formula, symmetry, system, method, remark, result
IrRh3Sc4, I4/mmm, -, r2SCAN meta-GGA, -, single-crystal elastic constant C11 246 GPa; single-crystal elastic constant C12 116 GPa; single-crystal elastic constant C13 112 GPa; single-crystal elastic constant C33 249 GPa; single-crystal elastic constant C44 63.9 GPa; single-crystal elastic constant C66 62.8 GPa
Cr3C2, Pnma, -, r2SCAN meta-GGA, -, density of states within about 0.4 eV of the Fermi energy 0.652 states/eV per atom
ordered Ba1.5Sr0.5Si, Pmc2_1, calculated at 600 K, r2SCAN meta-GGA, -, frequency at 50% cumulative lattice thermal conductivity for 100 nm grains 30 cm-1; frequency at 90% cumulative lattice thermal conductivity for 100 nm grains 87 cm-1
C15H13NiS4, P-1, -, r²SCAN+rVV10, -, formation energy per atom 0.04 eV/atom
Cs3AlGe2O7, C2/c, electrons, r²SCAN+SOC, -, S at carrier concentration 1e+18 cm⁻³ and T = 900 K -527 μV/K; S at carrier concentration 1e+19 cm⁻³ and T = 900 K -331 μV/K; S at carrier concentration 1e+20 cm⁻³ and T = 900 K -150 μV/K
HfO2, Pca21, In on Hf's site, PBE0, the host may rearrange around In_Hf(+1), trap level Et − Ev (+/0) 0.85 eV
Ge3S5Se, Cm, -, HSE06+D3(BJ), doubtful, conduction-band effective mass 0.32 m₀
ZrBa4O6, R-3c, -, r2SCAN meta-GGA, -, abs(CQ) for O 0.659 MHz; highest O NQR frequency 0.180 MHz
Be2BO3F, R-3c, -, r2SCAN meta-GGA, -, average phonon frequency of the Be atoms 700 cm-1; average phonon frequency of the B atoms 940 cm-1; average phonon frequency of the O atoms 584 cm-1; average phonon frequency of the F atoms 306 cm-1
Ta2O5, Pmmn, calculated at 300 K, r2SCAN meta-GGA, -, frequency at 50% cumulative lattice thermal conductivity for 100 nm grains 115 cm-1; frequency at 90% cumulative lattice thermal conductivity for 100 nm grains 330 cm-1
PrMn2Si2, I4/mmm, "(001) surface, ending in Si over 2 Mn", r2SCAN meta-GGA, -, electron work function 4.98 eV
WAg2Se4, I-42m, -, r²SCAN+rVV10, without LO-TO splitting, ω_max(Γ) 288 cm-1